[r2SCAN] CdH2PbSn (space group P3m1): cell volume V = 101.6 Å³, number of atoms in the cell = 5